Computed values

[r²SCAN] Ag4CoCu3 (P3m1): unit cell volume (Z = 1) = 116.4 Å³
[GGA-PBE] Ge2PbSi (P3m1): unit cell volume (8 atoms) = 220.8 Å³, volume per atom = 27.60 Å³